Computed values

[r2SCAN+rVV10] W₀.₂₅Nb₀.₇₅S₂ (R3m, no. 160), randomly mixed alloy (remark: The cell didn't keep the structure that is given, since the atoms of one kind of site moved 0.49 Å together, its atoms lie 0.40 Å (rms) from their sites and it was strained by 18%, so its values are those of a distorted form): average Nb–S bond length = 2.47 Å, average W–S bond length = 2.42 Å